Simulation summary

r2SCAN predicts that BiGa4Mg5 (P4/mmm, tetragonal) has an absorption of a small sphere in water (400 to 700 nm) of 12 μm²/μm³ and an absorption of a small sphere in water (700 to 1350 nm) of 0.58 μm²/μm³.
r2SCAN+rVV10 with HSE06 band edges gives F on O's site in C15H15NO8 (P-1) (site 2i at 0.05 0.11 0.1) a unpaired electrons (charge +1) of 0.00 and a unpaired electrons (charge 0) of 1.
PBEsol+D3(BJ) gives Hg7S2Se2Te3 (R3m, rhombohedral) a computed band gap of 0.00 eV.
r2SCAN gives GaPt12Y3 (P4/mmm, tetragonal) a nearest neighbours (Pt–Ga) of 2.73 Å, a nearest neighbours (Pt–Pt) of 2.73 Å and a nearest neighbours (Y–Pt) of 2.88 Å.
r2SCAN gives Pd3Ag2O8 (C2/m, monoclinic) a plasma frequency of 0.94 eV, a rms Fermi velocity of 1.08 ×10⁵ m/s, a resistivity times mean free path of 65.0 ×10⁻¹⁶ Ω m², a lowest plasma frequency of 0.61 eV, a highest plasma frequency of 1.29 eV and a resistivity times mean free path along best axis of 38.4 ×10⁻¹⁶ Ω m².
GW (G0W0 from r2SCAN) gives AlY2N3 (C2/m, monoclinic) a computed band gap of 1.26 eV.
LDA predicts that ordered ScTa0.5Nb0.5O4 (I-4, tetragonal) (remark: doubtful: it includes the strain energy of another functional's geometry) has a formation energy of -3.50 eV/atom.
r2SCAN+U and HSE06 gives TbNi(SO4)(OH)3 (P212121) a strongest infrared line of 1145 cm-1, a strongest infrared line's intensity of 923 km/mol, a total infrared intensity of 6922 km/mol and a highest polar longitudinal frequency of 3800 cm-1.
r2SCAN+rVV10 predicts that AlSe (R-3m, rhombohedral) has an electron mass (in the ab plane) of 0.51 m_e and an electron mass (along c) of 0.37 m_e.
HSE06 predicts that SrRa3Te4 (Cmmm, orthorhombic) has a computed band gap of 2.52 eV.
r2SCAN predicts that Ruddlesden–Popper Sn2Ba3O7 has a shear modulus of 68.5 GPa, a Young's modulus of 174 GPa, a Poisson ratio of 0.27, a density of 6.81 g/cm³, a hydrostatic bulk modulus of 125 GPa and a universal anisotropy index of 0.15.
r2SCAN predicts that V4SiC2P (P-6m2, hexagonal) has a bulk modulus of 225 GPa.
HSE06 predicts that a neutral vacant germanium site (VGe) (site 3 of 3) in NiSrGe2 (P2/m, monoclinic) (32-atom cell, from the pure elements) (remark: doubtful: it includes the strain energy of another functional's geometry) has a formation energy of 1.76 eV.
r2SCAN with HSE06 band edges predicts that a vacant indium site (VIn) in tetragonal InAgS2 (in the growth that favours it most) (remark: further charges may be stable) has a formation energy with Fermi level in mid gap of 2.46 eV.
r2SCAN gives Y2NiZnSi2 (P-6m2) (spin-orbit: if heavy) a resistivity at 300 K of a square wire 8 nm wide in r2SCAN, with any correction for spin-orbit coupling of 51.9 μΩ cm.
r2SCAN predicts that Sn2Y2La2O (I4/mmm, tetragonal) has an elastic constant (C11) of 135 GPa, an elastic constant (C12) of 53.7 GPa, an elastic constant (C13) of 40.2 GPa, an elastic constant (C33) of 103 GPa, an elastic constant (C44) of 32.0 GPa and an elastic constant (C66) of 67.2 GPa.
r2SCAN predicts that IrAsTe (Pmn21, orthorhombic) (-1% biaxial strain in the (100) plane) has a lowest optical phonon at the zone centre (negative if imaginary) of 100.3 cm⁻¹.
r2SCAN predicts that In7Mg12Ca2 (P-3, trigonal) has a bulk modulus of 42 GPa.
r2SCAN gives YHfRu2 (P4/mmm) (remark: metallic, and in good metals electrons carry most of the heat) a bulk over shear modulus of 2.10, a longitudinal sound speed of 4.90 km/s, a transverse sound speed of 2.65 km/s, a mean sound speed of 2.95 km/s, a Debye temperature of 335 K and a minimum lattice thermal conductivity of 0.82 W/(m K).
r2SCAN+rVV10 gives GeV3OS4 (P-1) a density of 4.07 g/cm³, an energy above competing phases of 109 meV/atom, a cohesive energy of 5.03 eV/atom and a states at Fermi level of 0.19 per eV per atom.
r2SCAN+rVV10 with HSE06 band edges predicts that BaAgP (0001) (P63/mmc)/Sm2O2Te (101) (I4/mmm), lattice match 3 (remark: 4f levels left out) has a valence offset (film less substrate) of 1.20 eV and a conduction offset (film less substrate) of -0.0929 eV.
PBEsol gives the (100) SnHfSc surface (P4/nmm, tetragonal) (10.5 Å film) a density of states within about 0.2 eV of the Fermi level of 1.085 states/eV per atom.
r2SCAN gives SnPd (P63/mmc, hexagonal) (on the lattice of AuSn) a lowest optical phonon at the zone centre (negative if imaginary) of 58.96 cm⁻¹, a resistivity from phonons at 300 K (in the basal plane) of 12.91 μΩ cm, a resistivity from phonons at 300 K (along c) of 31.90 μΩ cm, an electron-phonon coupling constant λ of 0.695 and an electrons' mean free path at 300 K of 6.618 nm.
r2SCAN predicts that CuAl (C2/m) has a highest phonon energy of 48 meV.
revTPSS predicts that ZrVS2Se2 (P-3m1, trigonal) has a net magnetic moment of 0.17 μB/atom.
r2SCAN gives InCu4Zr (F-43m, cubic) a mean Bader basin volume (Zr) of 14.6 Å³, a mean Bader basin volume (Cu) of 13.5 Å³ and a mean Bader basin volume (In) of 18.6 Å³.
r2SCAN gives ZnAuAg3 (C2/m, monoclinic) an elastic constant (C44) of 44.0 GPa, an elastic constant (C55) of 17.3 GPa, an elastic constant (C66) of 47.6 GPa, an elastic constant (C15) of 8.0 GPa, an elastic constant (C25) of -3.9 GPa and an elastic constant (C35) of -5.4 GPa.
r2SCAN with HSE06 band edges gives a zirconium dopant on a lanthanum site (ZrLa) in W2La2O9 (P-1, triclinic) (site 2i at 0.34 0.85 0.74, in the growth that favours it most) (remark: further charges may be stable) a formation energy with Fermi level in mid gap of 0.16 eV.
r2SCAN gives Y3ZnGa12 (P4/mmm) a states at the Fermi level of 0.30 per eV per atom.
r2SCAN predicts that Sc2Ba3O5Te (P4/mmm, tetragonal) (at 300 K) has a lattice thermal conductivity (a) of 4.8 W/(m K), a lattice thermal conductivity (b) of 4.8 W/(m K) and a lattice thermal conductivity (c) of 2.1 W/(m K).
r2SCAN predicts that TcTlCsFCl5 (P42mc, tetragonal) has a density of 4.275 g/cm³, a mean distance to the nearest neighbour of 2.497 Å, a lattice constant a of 7.166 Å and a lattice constant c of 9.552 Å.
optB88-vdW predicts that ordered CaAs0.25P1.75 (Cm, monoclinic) (remark: doubtful: the cell and its end members may not have kept one structure) has an energy of mixing from CaAs2 and CaP2 in the P21/m structure of 7.584 meV/atom.